Calculated properties

| Compound | Space group | Case | Method | WF [eV] |
|---|---|---|---|---|
| Ba6Sr8Ca (10-11) surface | R-3 | d_slab = 8.6 Å | DFT (r2SCAN) | 2.31 |
| Nb10C7 (131) surface | C2/m | - | DFT (LDA) | 3.83 |
| Tm4Ni2InGe4 (100) surface | C2/m | outermost layer In, subsurface Ge | DFT (r2SCAN) | 4.34 |
| LaAuAgGe2 (100) surface | I-4m2 | d_slab = 8.7 Å | HISS | 3.77 |
| YMgCu4 | Cmmm | (221) surface | DFT (r2SCAN) | 3.62 |
| Sc6FeAs2 | P-62m | (0001) surface, ending in Sc3Fe over Sc3As2 | DFT (r2SCAN) | 3.51 |
| YB2C2 (101) surface | I4/mcm | d_slab = 12.7 Å | TASK | 2.46 |
| B13C2 (01-15) surface | R-3m | - | DFT (r2SCAN) | 5.00 |
| K2GeH2 (1-10) surface | P-1 | - | DFT (r2SCAN) | 2.26 |
| SrCa3Al8 (01-12) surface | R3m | outermost layer SrCa, subsurface 2 Al | DFT (r2SCAN) | 2.59 |
| CaAgGa4 (110) surface | C2/m | d_slab = 15.3 Å | r2SCAN+SOC | 3.86 |
| Y2CuGa (110) surface | Fm-3m | d_slab = 9.9 Å | hybrid DFT (HSE06) | 3.50 |
| ScAgGa | - | (100)-oriented film, approximately 9 Å in thickness, {11-20}-oriented with respect to the parent hexagonal axes | AM05 | 4.03 |
| Ca4Ir7As6 (211) surface | Im-3m | - | DFT (r2SCAN) | 3.47 |
| MgPd2Sn | Fm-3m | (331) surface | DFT (r2SCAN) | 4.05 |
| Sr3Ir4In4 | I-43m | (100) surface, ending in 3 Sr over 2 Ir | DFT (r2SCAN) | 2.55 |